With DFT (r2SCAN), we obtain for cubic In1 Mg1 Sr1 Y1 [F-43m, #216] an E above hull of 89 meV per atom, an E_coh of 2.82 eV atom⁻¹, a DOS at the Fermi level of 0.54 per eV per atom, a γ_band of 5.08 mJ/(mol K²) and a ρ of 4.36 g cm⁻³. With DFT (r2SCAN), we obtain for tetragonal Sb3 Ti2 Zn1 [P-4m2, #115] an E above hull of 41 meV per atom, an E_coh of 3.45 eV atom⁻¹, a DOS at the Fermi level of 0.55 per eV per atom, a γ_band of 7.86 mJ/(mol K²), a ρ of 7.21 g cm⁻³ and a DFT+SOC formation energy of -0.371 eV atom⁻¹. With DFT (r2SCAN), we obtain for CaYIn [P3m1] an E above hull of 36 meV per atom, an E_coh of 3.34 eV atom⁻¹, a DOS at the Fermi level of 0.19 per eV per atom, a γ_band of 1.32 mJ/(mol K²) and a ρ of 4.57 g cm⁻³. Calculations on Hf5NbZn4 [P4/mmm] with DFT (r2SCAN) yield an E above hull of 34 meV per atom, an E_coh of 4.59 eV atom⁻¹, a DOS at the Fermi level of 0.67 per eV per atom, a γ_band of 15.9 mJ/(mol K²), a ρ of 11.35 g cm⁻³ and a DFT+SOC formation energy of -0.176 eV atom⁻¹. Calculations on rhombohedral As3 Ga1 Se4 Y8 [R-3m, #166] with DFT (r2SCAN) yield an E above hull of 8 meV per atom, an E_coh of 5.25 eV atom⁻¹, a DOS at the Fermi level of 0.25 per eV per atom, a γ_band of 9.3 mJ/(mol K²) and a ρ of 5.57 g cm⁻³. Calculations on orthorhombic Ir2 Mn1 Zr3 [Cmmm, #65] with DFT (r2SCAN) yield an E above hull of 113 meV per atom, an E_coh of 6.38 eV atom⁻¹, a DOS at the Fermi level of 0.84 per eV per atom, a γ_band of 11.82 mJ/(mol K²), a ρ of 10.98 g cm⁻³ and a DFT+SOC formation energy of -0.620 eV atom⁻¹. With DFT (r2SCAN), we obtain for monoclinic Fe2 Ni1 Se4 [Cm, #8] an E above hull of 84 meV per atom, an E_coh of 3.76 eV atom⁻¹, a DOS at the Fermi level of 0.45 per eV per atom, a γ_band of 7.35 mJ/(mol K²) and a ρ of 6.23 g cm⁻³. Calculations on orthorhombic Al3 Ca1 Fe2 [Cmcm, #63] with DFT (r2SCAN) yield an E above hull of 77 meV per atom, an E_coh of 3.92 eV atom⁻¹, a DOS at the Fermi level of 0.42 per eV per atom, a γ_band of 5.94 mJ/(mol K²) and a ρ of 3.67 g cm⁻³. Calculations on rhombohedral Ag2 In1 Zn9 [R-3m, #166] with DFT (r2SCAN) yield an E above hull of 55 meV per atom, an E_coh of 1.76 eV atom⁻¹, a DOS at the Fermi level of 0.30 per eV per atom, a γ_band of 8.4 mJ/(mol K²) and a ρ of 8.05 g cm⁻³. Calculations on orthorhombic Ga6 Ru1 [Cmcm, #63] with DFT (r2SCAN) yield an E above hull of 119 meV per atom, an E_coh of 3.44 eV atom⁻¹, a DOS at the Fermi level of 0.21 per eV per atom, a γ_band of 3.43 mJ/(mol K²) and a ρ of 7.66 g cm⁻³. Calculations on SrCaFeO4 [I4mm] with r2SCAN+U yield an E above hull of 26 meV per atom, a DOS at the Fermi level of 0.09 per eV per atom, a γ_band of 1.40 mJ/(mol K²) and a ρ of 4.68 g cm⁻³. With DFT (r2SCAN), we obtain for monoclinic Ni1 Rh1 Ru1 [C2/m, #12] an E above hull of 64 meV per atom, an E_coh of 5.40 eV atom⁻¹, a DOS at the Fermi level of 1.10 per eV per atom, a γ_band of 7.74 mJ/(mol K²) and a ρ of 11.52 g cm⁻³. Calculations on tetragonal Al4 Nb1 Pd5 [P4/mmm, #123] with DFT (r2SCAN) yield an E above hull of 40 meV per atom, an E_coh of 4.90 eV atom⁻¹, a DOS at the Fermi level of 0.43 per eV per atom, a γ_band of 10.1 mJ/(mol K²) and a ρ of 8.35 g cm⁻³. Calculations on monoclinic Cu4 Pd3 Sc2 [C2/m, #12] with DFT (r2SCAN) yield an E above hull of 82 meV per atom, an E_coh of 4.45 eV atom⁻¹, a DOS at the Fermi level of 0.48 per eV per atom, a γ_band of 10.26 mJ/(mol K²) and a ρ of 8.45 g cm⁻³. Calculations on triclinic Mo1 Nb2 Ta4 [P-1, #2] with DFT (r2SCAN) yield an E above hull of 38 meV per atom, an E_coh of 7.22 eV atom⁻¹, a DOS at the Fermi level of 1.09 per eV per atom, a γ_band of 17.99 mJ/(mol K²), a ρ of 13.52 g cm⁻³ and a DFT+SOC formation energy of -0.038 eV atom⁻¹. With DFT (r2SCAN), we obtain for monoclinic La2 Ni1 Si1 [P2_1/m, #11] an E above hull of 40 meV per atom, an E_coh of 4.86 eV atom⁻¹, a DOS at the Fermi level of 0.76 per eV per atom, a γ_band of 7.20 mJ/(mol K²) and a ρ of 6.03 g cm⁻³. With r2SCAN+rVV10, we obtain for rhombohedral As2 Cd4 P1 Rb1 [R-3m, #166] an E above hull of 11 meV per atom, an E_coh of 2.28 eV atom⁻¹, a DOS at the Fermi level of 0.02 per eV per atom, a γ_band of 0.48 mJ/(mol K²) and a ρ of 5.70 g cm⁻³. With DFT (r2SCAN), we obtain for filled skutterudite SmFe4P12 an E above hull of 17 meV per atom, a DOS at the Fermi level of 0.37 per eV per atom, a γ_band of 15.0 mJ/(mol K²) and a ρ of 5.27 g cm⁻³. Experiment gives it a Sommerfeld coefficient of 371 mJ/(mol K²). With DFT (r2SCAN), we obtain for monoclinic As1 S3 Sc6 [P2_1/m, #11] an E above hull of 35 meV per atom, an E_coh of 5.16 eV atom⁻¹, a DOS at the Fermi level of 0.57 per eV per atom, a γ_band of 13.5 mJ/(mol K²) and a ρ of 3.72 g cm⁻³. Calculations on tetragonal Al1 Ru2 Sc3 [P4/mmm, #123] with DFT (r2SCAN) yield an E above hull of 3 meV per atom, an E_coh of 5.33 eV atom⁻¹, a DOS at the Fermi level of 0.47 per eV per atom, a γ_band of 6.72 mJ/(mol K²) and a ρ of 5.79 g cm⁻³. Calculations on HfNbGa6 [P4/mmm] with DFT (r2SCAN) yield an E above hull of 0.0 meV per atom, an E_coh of 4.11 eV atom⁻¹, a DOS at the Fermi level of 0.16 per eV per atom, a γ_band of 3.04 mJ/(mol K²), a ρ of 8.84 g cm⁻³ and a DFT+SOC formation energy of -0.381 eV atom⁻¹. With r2SCAN+rVV10, we obtain for monoclinic La6 P2 Sb1 Te3 [C2/m, #12] an E above hull of 13 meV per atom, an E_coh of 5.40 eV atom⁻¹, a DOS at the Fermi level of 0.39 per eV per atom, a γ_band of 10.9 mJ/(mol K²), a ρ of 6.09 g cm⁻³ and a DFT+SOC formation energy of -1.836 eV atom⁻¹. Calculations on rhombohedral Pt8 Sn1 Sr3 [R3m, #160] with DFT (r2SCAN) yield an E above hull of 55 meV per atom, an E_coh of 5.29 eV atom⁻¹, a DOS at the Fermi level of 0.54 per eV per atom, a γ_band of 15.4 mJ/(mol K²), a ρ of 13.75 g cm⁻³ and a DFT+SOC formation energy of -0.745 eV atom⁻¹. With DFT (r2SCAN), we obtain for LaAgZn2 [Pnma] an E above hull of 10 meV per atom, an E_coh of 2.77 eV atom⁻¹, a DOS at the Fermi level of 0.71 per eV per atom, a γ_band of 6.68 mJ/(mol K²) and a ρ of 7.52 g cm⁻³. With DFT (r2SCAN), we obtain for tetragonal Ni9 Sb2 Ta1 [P4/mmm, #123] an E above hull of 30 meV per atom, an E_coh of 4.75 eV atom⁻¹, a DOS at the Fermi level of 0.46 per eV per atom, a γ_band of 13.0 mJ/(mol K²), a ρ of 10.61 g cm⁻³ and a DFT+SOC formation energy of -0.168 eV atom⁻¹. Calculations on cubic C3 Cs1 N3 Re1 [Fm-3m, #225] with DFT (r2SCAN) yield an E above hull of 0.0 meV per atom, an E_coh of 5.89 eV atom⁻¹, a DOS at the Fermi level of 0.19 per eV per atom, a γ_band of 3.68 mJ/(mol K²), a ρ of 4.62 g cm⁻³ and a DFT+SOC formation energy of -0.207 eV atom⁻¹. With DFT (r2SCAN), we obtain for orthorhombic Cu1 La3 Si2 [Pnma, #62] an E above hull of 6 meV per atom, an E_coh of 4.81 eV atom⁻¹, a DOS at the Fermi level of 0.48 per eV per atom, a γ_band of 6.78 mJ/(mol K²) and a ρ of 5.63 g cm⁻³. With DFT (r2SCAN), we obtain for tetragonal Cu2 Ga2 La1 [P4/nmm, #129] an E above hull of 14 meV per atom, an E_coh of 3.96 eV atom⁻¹, a DOS at the Fermi level of 0.58 per eV per atom, a γ_band of 6.80 mJ/(mol K²) and a ρ of 7.35 g cm⁻³. Calculations on monoclinic Ca2 Cu2 Mg3 [C2/m, #12] with DFT (r2SCAN) yield an E above hull of 18 meV per atom, an E_coh of 2.55 eV atom⁻¹, a DOS at the Fermi level of 0.44 per eV per atom, a γ_band of 7.28 mJ/(mol K²) and a ρ of 2.92 g cm⁻³. With DFT (r2SCAN), we obtain for tetragonal Ca1 Y3 Zn2 [P4/mmm, #123] an E above hull of 51 meV per atom, an E_coh of 3.11 eV atom⁻¹, a DOS at the Fermi level of 0.96 per eV per atom, a γ_band of 13.50 mJ/(mol K²) and a ρ of 4.40 g cm⁻³. Calculations on orthorhombic Ge2 Li1 Nd1 [Pnma, #62] with DFT (r2SCAN) yield an E above hull of 0.0 meV per atom, a DOS at the Fermi level of 0.28 per eV per atom, a γ_band of 2.64 mJ/(mol K²) and a ρ of 5.96 g cm⁻³. With r2SCAN+rVV10, we obtain for orthorhombic Cl6 Gd4 Si1 [Pbam, #55] an E above hull of 12 meV per atom, an E_coh of 4.86 eV atom⁻¹, a DOS at the Fermi level of 0.24 per eV per atom, a γ_band of 6.2 mJ/(mol K²) and a ρ of 4.25 g cm⁻³.